First-principles data

Task: estimate the r2SCAN result for Ba3SrO3 (Pmmn).
Answer: cell volume V (42 atoms) 1162 Å³

Q: What does HSE06 give for Ga2Al3As5 (Cm)?
A: The unit cell volume (20 atoms) is 457.0 Å³ and the volume per atom is 22.85 Å³.

Task: estimate the r2SCAN+rVV10 result for PtBr2F2 (P21/c).
Answer: unit cell volume 393.6 Å³ and number of atoms in the cell 20

Task: estimate the r2SCAN+D3(BJ)-ATM result for LuSbO4 (I41/a).
Answer: conventional cell volume 288.0 Å³, number of atoms in the cell 24 and volume per atom 12.00 Å³

Q: What does r2SCAN+rVV10 give for Bi2MnSnS6 (P21/c)?
A: The volume of the unit cell (20 atoms) is 442.6 Å³.

Task: estimate the LAK result for rock-salt TiN.
Answer: cell volume V 78.32 Å³ and number of atoms in the cell 8

Q: What does r2SCAN give for In7AlAs8 (Pmm2)?
A: The unit-cell volume is 443.4 Å³ and the number of formula units Z is 1.

Q: What does LDA give for cubic CaHfF6?
A: The unit cell volume is 586.7 Å³, the number of formula units Z is 4 and the volume per atom is 18.34 Å³.

Task: estimate the HSE06 result for KMnO2 (Pmmn).
Answer: volume of the conventional unit cell 106.6 Å³ and number of atoms in the cell 8

Q: What does PBE give for cubic perovskite CsCdF3 (Pm-3m)?
A: The conventional cell volume (5 atoms) is 95.76 Å³.

Task: estimate the r2SCAN result for zinc-blende GaSb (F-43m).
Answer: unit-cell volume 230.7 Å³ and number of formula units Z 4

Task: estimate the GFN1-xTB (tight binding) result for hcp Sn.
Answer: volume of the conventional unit cell (2 atoms) 40.11 Å³